Calculated properties

[HSE06+BSE] RbCoO2 [P63/mmc, hexagonal]: lowest bright exciton energy = 3.595 eV